Calculated properties

K2Nd2IrO7 (space group R-3c)
functional: r²SCAN
remark: 4f levels left out
distance to the convex hull: 0.0 meV/atom
volumetric mass density: 6.29 g/cm³
non-4f contribution to the total magnetic moment: 0.00 μB per formula unit
energy of formation including the spin-orbit interaction: -2.287 eV/atom

Cs3Sb2Br9 (space group P-3m1)
functional: r2SCAN+rVV10
distance to the convex hull: 0.0 meV/atom
E_coh per atom: 2.87 eV/atom
volumetric mass density: 4.41 g/cm³
energy of formation including the spin-orbit interaction: -1.342 eV/atom

Ag3TaF8 (space group C222)
functional: r2SCAN+rVV10
distance to the convex hull: 161 meV/atom
E_coh per atom: 4.31 eV/atom
volumetric mass density: 5.49 g/cm³
energy of formation including the spin-orbit interaction: -2.233 eV/atom

C13H6HgN4OS2 (space group C2/c)
functional: r2SCAN+rVV10
distance to the convex hull: 303 meV/atom
E_coh per atom: 5.23 eV/atom
volumetric mass density: 2.47 g/cm³
energy of formation including the spin-orbit interaction: 0.070 eV/atom

RbCuTiSeS2 (space group P2_1/m)
functional: r²SCAN
distance to the convex hull: 21 meV/atom
E_coh per atom: 4.21 eV/atom
volumetric mass density: 4.09 g/cm³

gamma-Si3N4 (space group Fd-3m)
functional: r²SCAN
distance to the convex hull: 161 meV/atom
E_coh per atom: 5.86 eV/atom
volumetric mass density: 4.03 g/cm³
experiment: density 4 g/cm³ (cubic spinel, X-ray density, X-ray diffraction); Si3N4 (α, P31c): cohesive energy 3993.2 kJ/mol

AgNiFeF6 (space group P-31c)
functional: r2SCAN+U
distance to the convex hull: 34 meV/atom
volumetric mass density: 4.55 g/cm³

K2BeO2 (space group P2_1/c)
functional: r²SCAN
distance to the convex hull: 1 meV/atom
E_coh per atom: 4.24 eV/atom
volumetric mass density: 2.49 g/cm³